WFe2 (space group I4/mmm), double counting: fixed, bands: r2scan, kelvin: 600 by r2SCAN+DMFT at 600 K with a fixed double counting -> share of the density of states projected onto magnetic ions at the poorer gap edge in dynamical mean-field theory (0 if there is no gap or a wide band sets it) 0.00 %, mean persistent Fe moment (DMFT) 1.32 μ_B
orthorhombic Cr<sub>5</sub>Rh<sub>6</sub>As (space group Immm) by r2SCAN -> bulk modulus 195 GPa